Computed values

LaScS₃ (#62), at 300 K; r2SCAN; phonon frequency below which 50% of the heat is carried: 46 cm^-1; phonon frequency below which 90% of the heat is carried: 211 cm^-1